DFT results

Formula  Space group  Functional  Result
W3Cr4  I4/mmm, No. 139  r2SCAN  average volume of tungsten atoms by Bader partitioning 16.8 Å^3; average volume of chromium atoms by Bader partitioning 11.7 Å^3
Co2Mn3O8  Pmn21, No. 31  r²SCAN+U  average volume of cobalt atoms by Bader partitioning 9.9 Å^3; average volume of manganese atoms by Bader partitioning 6.6 Å^3; average volume of oxygen atoms by Bader partitioning 11.5 Å^3
NbV3O10  P-4m2, No. 115  r²SCAN+rVV10  average volume of niobium atoms by Bader partitioning 11.1 Å^3; average volume of vanadium atoms by Bader partitioning 6.9 Å^3; average volume of oxygen atoms by Bader partitioning 14.8 Å^3
La4AsS2  Cmcm, No. 63  r²SCAN+rVV10  average volume of lanthanum atoms by Bader partitioning 26.3 Å^3; average volume of arsenic atoms by Bader partitioning 36.0 Å^3; average volume of sulfur atoms by Bader partitioning 27.5 Å^3
La2CoCu  Amm2, No. 38  r2SCAN  average volume of lanthanum atoms by Bader partitioning 25.2 Å^3; average volume of cobalt atoms by Bader partitioning 23.3 Å^3; average volume of copper atoms by Bader partitioning 22.4 Å^3
C11H16ClNO3  P-1, No. 2  r²SCAN+rVV10  average volume of carbon atoms by Bader partitioning 9.5 Å^3; average volume of hydrogen atoms by Bader partitioning 4.7 Å^3; average volume of oxygen atoms by Bader partitioning 18.5 Å^3; average volume of nitrogen atoms by Bader partitioning 13.0 Å^3; average volume of chlorine atoms by Bader partitioning 33.5 Å^3
C16H8Br6IS12  P-1  r²SCAN+rVV10  average volume of carbon atoms by Bader partitioning 9.6 Å^3; average volume of hydrogen atoms by Bader partitioning 5.8 Å^3; average volume of sulfur atoms by Bader partitioning 23.5 Å^3; average volume of iodine atoms by Bader partitioning 41.0 Å^3; average volume of bromine atoms by Bader partitioning 33.6 Å^3
C16H38I2N4O2  P-1  r²SCAN+rVV10  average volume of carbon atoms by Bader partitioning 8.3 Å^3; average volume of hydrogen atoms by Bader partitioning 5.6 Å^3; average volume of oxygen atoms by Bader partitioning 19.3 Å^3; average volume of nitrogen atoms by Bader partitioning 11.9 Å^3; average volume of iodine atoms by Bader partitioning 52.6 Å^3
WMoBeB  Amm2  r2SCAN  average volume of tungsten atoms by Bader partitioning 14.8 Å^3; average volume of molybdenum atoms by Bader partitioning 14.9 Å^3; average volume of beryllium atoms by Bader partitioning 2.4 Å^3; average volume of boron atoms by Bader partitioning 11.1 Å^3
La3InGa2  P4/mmm, No. 123  r2SCAN  average volume of lanthanum atoms by Bader partitioning 25.3 Å^3; average volume of indium atoms by Bader partitioning 34.3 Å^3; average volume of gallium atoms by Bader partitioning 29.5 Å^3
Pa3N4Se  P4/mmm, No. 123  r2SCAN  average volume of protactinium atoms by Bader partitioning 17.6 Å^3; average volume of nitrogen atoms by Bader partitioning 12.2 Å^3; average volume of selenium atoms by Bader partitioning 29.0 Å^3
CoPt15Zn4  P4/mmm, No. 123  r2SCAN  average volume of cobalt atoms by Bader partitioning 9.7 Å^3; average volume of platinum atoms by Bader partitioning 16.4 Å^3; average volume of zinc atoms by Bader partitioning 9.7 Å^3
Li2Y2USe6  C2/m  r²SCAN+rVV10  average volume of lithium atoms by Bader partitioning 4.1 Å^3; average volume of yttrium atoms by Bader partitioning 15.0 Å^3; average volume of uranium atoms by Bader partitioning 20.5 Å^3; average volume of selenium atoms by Bader partitioning 36.4 Å^3
spinel CuCrTiS4  Imma, No. 74  r2SCAN  average volume of copper atoms by Bader partitioning 13.4 Å^3; average volume of chromium atoms by Bader partitioning 9.7 Å^3; average volume of titanium atoms by Bader partitioning 8.9 Å^3; average volume of sulfur atoms by Bader partitioning 22.7 Å^3
Y(SH)S  P21/m, No. 11  r2SCAN  average volume of yttrium atoms by Bader partitioning 14.7 Å^3; average volume of hydrogen atoms by Bader partitioning 5.8 Å^3; average volume of sulfur atoms by Bader partitioning 28.1 Å^3
La2Pd4Zn5  Fmmm, No. 69  r2SCAN  average volume of lanthanum atoms by Bader partitioning 22.6 Å^3; average volume of palladium atoms by Bader partitioning 20.9 Å^3; average volume of zinc atoms by Bader partitioning 15.9 Å^3
Rb2MgSnS4  I-4, No. 82  r²SCAN+rVV10  average volume of rubidium atoms by Bader partitioning 28.5 Å^3; average volume of magnesium atoms by Bader partitioning 6.6 Å^3; average volume of tin atoms by Bader partitioning 18.6 Å^3; average volume of sulfur atoms by Bader partitioning 37.2 Å^3
YMg8Cu4  I4/mmm, No. 139  r2SCAN  average volume of yttrium atoms by Bader partitioning 19.9 Å^3; average volume of magnesium atoms by Bader partitioning 9.0 Å^3; average volume of copper atoms by Bader partitioning 36.2 Å^3
Ni2CrTi3(PO4)6  R3, No. 146  r²SCAN+U  average volume of nickel atoms by Bader partitioning 10.4 Å^3; average volume of chromium atoms by Bader partitioning 7.6 Å^3; average volume of titanium atoms by Bader partitioning 7.2 Å^3; average volume of phosphorus atoms by Bader partitioning 2.8 Å^3; average volume of oxygen atoms by Bader partitioning 15.0 Å^3
SrNiSnAs  Cmcm, No. 63  r2SCAN  average volume of strontium atoms by Bader partitioning 18.9 Å^3; average volume of nickel atoms by Bader partitioning 17.0 Å^3; average volume of tin atoms by Bader partitioning 24.1 Å^3; average volume of arsenic atoms by Bader partitioning 27.7 Å^3
SrMnAs2  P4/nmm, No. 129  r2SCAN  average volume of strontium atoms by Bader partitioning 19.3 Å^3; average volume of manganese atoms by Bader partitioning 13.8 Å^3; average volume of arsenic atoms by Bader partitioning 29.8 Å^3
Ca6AlCr3Si6O24  C2/c, No. 15  r²SCAN+U  average volume of calcium atoms by Bader partitioning 10.9 Å^3; average volume of aluminum atoms by Bader partitioning 3.3 Å^3; average volume of chromium atoms by Bader partitioning 7.7 Å^3; average volume of silicon atoms by Bader partitioning 2.9 Å^3; average volume of oxygen atoms by Bader partitioning 13.3 Å^3
Ti4Cu3Zn2  C2/m, No. 12  r2SCAN  average volume of titanium atoms by Bader partitioning 11.7 Å^3; average volume of copper atoms by Bader partitioning 16.4 Å^3; average volume of zinc atoms by Bader partitioning 16.8 Å^3
Ba3Au4In4  I-43m, No. 217  r2SCAN  average volume of barium atoms by Bader partitioning 30.5 Å^3; average volume of gold atoms by Bader partitioning 34.4 Å^3; average volume of indium atoms by Bader partitioning 24.1 Å^3